Calculated properties

HfMnFe in Imma, #74 / DFT (r2SCAN) / magnetic moment per formula unit: 3.36 μB
Ti2CrMoAl12 in P4/mmm / DFT (PBEsol) (remark: another spin order may be lower) / magnetic moment per formula unit: 1.57 μB
ScSn2Bi3 in P3m1 / r²SCAN+rVV10 / magnetic moment per formula unit: 0.00 μB
Hf$_{2}$Zr$_{3}$In$_{3}$ in P6$_{3}$/mcm, #193 / DFT (r2SCAN) (remark: the magnetic order is undecided) / magnetic moment per formula unit: 1.17 μB
Sr$_{6}$Fe$_{2}$O$_{9}$ in Cmmm, #65 / r²SCAN+U / magnetic moment per formula unit: 0.00 μB
BaScFe$_{2}$O$_{5}$ in P4/nmm, #129 / DFT (r2SCAN) / magnetic moment per formula unit: 0.00 μB
LaPdGa$_{3}$ in I4mm, #107 / DFT (r2SCAN) / magnetic moment per formula unit: 0.00 μB
Mg$_{3}$Rh$_{8}$Tl$_{4}$Sn$_{3}$ in P4/mmm, #123 / DFT (r2SCAN) / magnetic moment per formula unit: 0.00 μB
CoAg in Pmmn / DFT (PBE) (remark: another spin order may be lower) / magnetic moment per formula unit: 1.73 μB
NiZnSi in Pnma, #62 / DFT (r2SCAN) / magnetic moment per formula unit: 0.00 μB
EuZn in P4/mmm, #123 / HISS / magnetic moment per formula unit: 0.00 μB
ScRh3Sb in I4mm / DFT (r2SCAN) / magnetic moment per formula unit: 0.00 μB
CsAc(CO$_{3}$)$_{2}$ in R$\bar{3}$m, #166 / DFT (r2SCAN) / magnetic moment per formula unit: 0.00 μB
ThMnCo$_{4}$ in P6$_{3}$/mmc, #194 / DFT (r2SCAN) / magnetic moment per formula unit: 9.03 μB
AlCoRhNi in Pmmm, #47 / optB88-vdW (remark: another spin order may be lower) / magnetic moment per formula unit: 1.72 μB
Sr$_{3}$Zr$_{2}$O$_{7}$ in Ccce, #68 / DFT (r2SCAN) / magnetic moment per formula unit: 0.00 μB